Simulation summary

crystal; symmetry; theory; result
Ag2ZnSnTe4; I-4; Boltzmann equation in r2SCAN+rVV10; "share of the lattice thermal conductivity that is tunnelling between modes at 300 K by the Boltzmann equation in r2SCAN 5.88 %; ratio of the best direction's lattice thermal conductivity to the worst's at 300 K by the Boltzmann equation in r2SCAN 1.04; lattice thermal conductivity in its worst direction at 300 K by the Boltzmann equation in r2SCAN 1.41 W/(m K); mean width of the phonons, as a share of their frequency, in r2SCAN with dispersion forces at 300 K 4.3 %; mean lattice thermal conductivity at 300 K by the Boltzmann equation in r2SCAN 1.46 W/(m K)"
NaAlTe2; I4/mcm; Boltzmann equation in r2SCAN+rVV10; "share of the lattice thermal conductivity that is tunnelling between modes at 300 K by the Boltzmann equation in r2SCAN 13.79 %; ratio of the best direction's lattice thermal conductivity to the worst's at 300 K by the Boltzmann equation in r2SCAN 3.78; lattice thermal conductivity in its worst direction at 300 K by the Boltzmann equation in r2SCAN 0.53 W/(m K); mean width of the phonons, as a share of their frequency, at 300 K by the Boltzmann equation in r2SCAN 6.74 %; mean lattice thermal conductivity at 300 K by the Boltzmann equation in r2SCAN 1.03 W/(m K)"
Zr3GeO8; I-42m, #121; Boltzmann equation in r2SCAN; "share of the lattice thermal conductivity that is tunnelling between modes at 300 K by the Boltzmann equation in r2SCAN 11.00 %; ratio of the best direction's lattice thermal conductivity to the worst's at 300 K by the Boltzmann equation in r2SCAN 1.27; lattice thermal conductivity in its worst direction at 300 K by the Boltzmann equation in r2SCAN 3.82 W/(m K); mean width of the phonons, as a share of their frequency, at 300 K by the Boltzmann equation in r2SCAN 2.32 %; mean lattice thermal conductivity in r2SCAN at 300 K 4.52 W/(m K)"
Sc6IrO12; R-3; Boltzmann equation in r2SCAN; "share of the lattice thermal conductivity that is tunnelling between modes at 300 K by the Boltzmann equation in r2SCAN 11.63 %; mean width of the phonons, as a share of their frequency, at 300 K by the Boltzmann equation in r2SCAN 2.25 %"
Ca3BN3; P4/mmm; Boltzmann equation in r2SCAN; "share of the lattice thermal conductivity that is tunnelling between modes at 300 K by the Boltzmann equation in r2SCAN 2.07 %; ratio of the best direction's lattice thermal conductivity to the worst's at 300 K by the Boltzmann equation in r2SCAN 2.57; lattice thermal conductivity in its worst direction at 300 K by the Boltzmann equation in r2SCAN 5.15 W/(m K); mean width of the phonons, as a share of their frequency, at 300 K by the Boltzmann equation in r2SCAN 1.60 %; mean lattice thermal conductivity at 300 K by the Boltzmann equation in r2SCAN 10.54 W/(m K)"
In2SiO5; Pnnm, #58; Boltzmann equation in r2SCAN; "share of the lattice thermal conductivity that is tunnelling between modes at 300 K by the Boltzmann equation in r2SCAN 4.38 %; ratio of the best direction's lattice thermal conductivity to the worst's at 300 K by the Boltzmann equation in r2SCAN 1.58; lattice thermal conductivity in its worst direction at 300 K by the Boltzmann equation in r2SCAN 4.67 W/(m K); mean width of the phonons, as a share of their frequency, at 300 K by the Boltzmann equation in r2SCAN 1.62 %; mean lattice thermal conductivity in r2SCAN at 300 K 6.38 W/(m K)"
RuMo2Se4; P-1, #2; Boltzmann equation in r2SCAN+rVV10; "share of the lattice thermal conductivity that is tunnelling between modes at 300 K by the Boltzmann equation in r2SCAN 0.67 %; ratio of the best direction's lattice thermal conductivity to the worst's at 300 K by the Boltzmann equation in r2SCAN 1.24; lattice thermal conductivity in its worst direction at 300 K by the Boltzmann equation in r2SCAN 8.96 W/(m K); mean width of the phonons, as a share of their frequency, at 300 K by the Boltzmann equation in r2SCAN 0.48 %; mean lattice thermal conductivity at 300 K by the Boltzmann equation in r2SCAN 10.12 W/(m K); mean lattice thermal conductivity in r2SCAN with dispersion forces at 300 K in grains of 50 nm 3 W/(m K)"
crednerite CuMnO2; -; Boltzmann equation in r2SCAN; "share of the lattice thermal conductivity that is tunnelling between modes at 300 K by the Boltzmann equation in r2SCAN 0.55 %; mean width of the phonons, as a share of their frequency, in r2SCAN at 300 K 1.9 %"